Calculated properties

Task: estimate the r2SCAN + spin-orbit coupling result for p-type conduction in LiCa2SiN3 (P21/c).
Answer: thermopower at 600 K for a doping level of 1e+18 cm⁻³ 802 μV/K, thermopower at 600 K for a doping level of 1e+19 cm⁻³ 604 μV/K, thermopower at 600 K for a doping level of 1e+20 cm⁻³ 405 μV/K and thermopower at 600 K for a doping level of 1e+21 cm⁻³ 205 μV/K

Q: What does r2SCAN give for the Nb-V-Mo compound NbVMo3 (Cmcm)?
A: The bulk modulus is 238 GPa.

Q: What does r2SCAN+rVV10 give for K4TlBr5 (potassium thallium bromide) (Immm)?
A: The energy separation between the two highest valence bands is 1.07 eV.

Q: What does r2SCAN give for Rb2Mg3ScF12 (rubidium magnesium scandium fluoride) (R-3m)?
A: The η_Q(Sc) is 0.00, the abs(C_Q) for Sc is 7.34 MHz and the highest zero-field quadrupole resonance frequency of the Sc nuclei is 1.57 MHz.

Task: estimate the r2SCAN result for nickel arsenic sulfide (Pmn21).
Answer: net magnetization 0.16 T and DOS spin polarization at E_F -30 %

Q: What does HSE06 give for the (11-20) surface of silver indium selenide (R-3m) (film thickness 3.9 Å)?
A: The surface electron affinity χ is 3.28 eV.

Task: estimate the r2SCAN+rVV10 result for a film of bcc Li(110) on C40 NbGe2(10-10), lattice match 4.
Answer: work of separation W_sep 2.29 J/m^2, shortest interatomic distance across the interface 2.45 Å and ΔΦ (Li relative to NbGe2) -1.28 eV

Q: What does r2SCAN give for LiIO3 (P63)?
A: The vibrational free energy at 50 K is 65 meV per atom, the vibrational free energy at 100 K is 63 meV per atom, the vibrational free energy at 200 K is 52 meV per atom, the vibrational free energy at 298 K is 33 meV per atom, the vibrational free energy at 600 K is -60 meV per atom and the vibrational free energy at 1000 K is -239 meV per atom.

Task: estimate the r2SCAN+rVV10 result for KNaHgBr4 (potassium sodium mercury bromide) (P21/m).
Answer: abs(C_Q) for Na 1.52 MHz and highest zero-field quadrupole resonance frequency of the Na nuclei 0.764 MHz

Task: estimate the r2SCAN+rVV10 result for the (01-15) surface of Ag2MgGeTe4 (R-3m) (remark: perhaps lowered by a distortion).
Answer: surface formation energy 0.43 J/m^2

Task: estimate the r2SCAN result for Ge(110) contacted by IrO2.
Answer: γ_int -1.94 J/m^2

Task: estimate the HSE06 result for Tl3H2Br (Immm) (at 1.5 GPa) (remark: without LO-TO splitting).
Answer: top zone-centre optical mode 684 cm⁻¹

Task: estimate the r2SCAN result for CrB-type YbSi.
Answer: Fermi-level density of states 0.99 per eV per atom

Task: estimate the HSE06 result for La2UO6 (lanthanum uranium oxide) (Fddd).
Answer: theoretical E_g^dir 3.14 eV

Task: estimate the dielectric-dependent PBE0 result for amorphous Mg0.9Be0.1O1 on GaN (remark: a learned potential made the glass).
Answer: theoretical gate dielectric bandgap 5.895 eV

Q: What does G₀W₀@r2SCAN (with r2SCAN's spin-orbit coupling added) give for HfZr2Se6 (hafnium zirconium selenide) (P-3m1)?
A: The theoretical smallest direct gap from G0W0 with spin-orbit coupling is 1.88 eV and the theoretical energy difference between the lowest direct and fundamental quasiparticle gaps (G₀W₀ including spin–orbit coupling) is 0.76 eV.